Task: estimate the r2SCAN result for monoclinic C$_{5}$Sc$_{7}$ [C2/m].
Answer: states at the Fermi level per eV per atom of its element (Sc 3d) 0.57 and states at the Fermi level per eV per atom of its element (C 2p) 0.062

Q: What does r2SCAN give for LaAg2Al4 [Cmmm]?
A: The states at the Fermi level per eV per atom of its element (La 5d) is 0.85, the states at the Fermi level per eV per atom of its element (La 4f) is 0.11, the states at the Fermi level per eV per atom of its element (Ag 4d) is 0.067 and the states at the Fermi level per eV per atom of its element (Al 3p) is 0.33.

Q: What does r2SCAN give for Ca3Pd2Au4 [C2/m]?
A: The states at the Fermi level per eV per atom of its element (Ca 3d) is 0.29, the states at the Fermi level per eV per atom of its element (Pd 4d) is 0.23 and the states at the Fermi level per eV per atom of its element (Au 5d) is 0.087.

Task: estimate the r2SCAN result for orthorhombic Au$_{3}$Ge$_{2}$ [Cmcm].
Answer: states at the Fermi level per eV per atom of its element (Au 5d) 0.12, states at the Fermi level per eV per atom of its element (Ge 4s) 0.070 and states at the Fermi level per eV per atom of its element (Ge 4p) 0.50

Q: What does r2SCAN give for tetragonal GaGe$_{2}$PdSr [I$\bar{4}$m2]?
A: The states at the Fermi level per eV per atom of its element (Sr 4d) is 0.28, the states at the Fermi level per eV per atom of its element (Pd 4d) is 0.22, the states at the Fermi level per eV per atom of its element (Ga 4s) is 0.069, the states at the Fermi level per eV per atom of its element (Ga 4p) is 0.11, the states at the Fermi level per eV per atom of its element (Ge 4s) is 0.036 and the states at the Fermi level per eV per atom of its element (Ge 4p) is 0.26.

Q: What does r2SCAN give for tetragonal Al$_{4}$FeRu$_{3}$ [I4/mmm]?
A: The states at the Fermi level per eV per atom of its element (Fe 3d) is 0.33, the states at the Fermi level per eV per atom of its element (Ru 4d) is 0.43 and the states at the Fermi level per eV per atom of its element (Al 3p) is 0.13.

Q: What does r²SCAN+rVV10 give for cubic BaBi$_{4}$In [F$\bar{4}$3m]?
A: The states at the Fermi level per eV per atom of its element (Ba 5d) is 0.39, the states at the Fermi level per eV per atom of its element (In 5s) is 0.020, the states at the Fermi level per eV per atom of its element (In 5p) is 0.30, the states at the Fermi level per eV per atom of its element (Bi 6s) is 0.030 and the states at the Fermi level per eV per atom of its element (Bi 6p) is 0.39.

Task: estimate the r2SCAN result for Gd5Sn3O [I4/mcm].
Answer: states at the Fermi level per eV per atom of its element (Gd 5d) 0.50, states at the Fermi level per eV per atom of its element (Gd 4f) 0.002, states at the Fermi level per eV per atom of its element (Sn 5s) 0.007, states at the Fermi level per eV per atom of its element (Sn 5p) 0.077 and states at the Fermi level per eV per atom of its element (O 2p) 0.026